Calculated properties

CePu2S3 (P-3m1) by r2SCAN -> atomization energy per atom 5.45 eV/atom, N(E_F) 0.52 per eV per atom, bare Sommerfeld coefficient 7.32 mJ/(mol K²), density ρ 8.72 g/cm^3, DFT+SOC formation energy -2.192 eV/atom